DFT results

self-consistent phonons (a learned potential corrected by r2SCAN+rVV10, on DFT's structure as the potential relaxed it when warm) predicts that K5(O2)Br3 (space group P4/mbm) (temperature: 300) has a lowest static frequency in the superlattice at 300 K by SCPH in a potential corrected to r2SCAN of 16 cm⁻¹, a static frequency of the softest mode that doubles the cell at 300 K by SCPH in a potential corrected to r2SCAN of 16 cm⁻¹, a static frequency of the lowest optical mode at Γ at 300 K by SCPH in a potential corrected to r2SCAN of 30 cm⁻¹, an anharmonicity σ, with zero-point motion, at 300 K by SCPH in a potential corrected to r2SCAN of 0.31, a vibrational free energy at 300 K by SCPH in a potential corrected to r2SCAN of -43.4 meV per atom and a vibrational entropy at 300 K by SCPH in a potential corrected to r2SCAN of 411 J/(mol K).
self-consistent phonons (a learned potential corrected by r2SCAN+rVV10, on DFT's structure as the potential relaxed it when warm) predicts that TaOBr₃ (space group P2₁/m) (temperature: 300) has a lowest static frequency in the superlattice at 300 K by SCPH in a potential corrected to r2SCAN of 13 cm⁻¹, a static frequency of the softest mode that doubles the cell at 300 K by SCPH in a potential corrected to r2SCAN of 13 cm⁻¹, a static frequency of the lowest optical mode at Γ at 300 K by SCPH in a potential corrected to r2SCAN of 24 cm⁻¹, an anharmonicity σ, with zero-point motion, at 300 K by SCPH in a potential corrected to r2SCAN of 0.26, a vibrational free energy at 300 K by SCPH in a potential corrected to r2SCAN of -36.0 meV per atom and a vibrational entropy at 300 K by SCPH in a potential corrected to r2SCAN of 196.5 J/(mol K).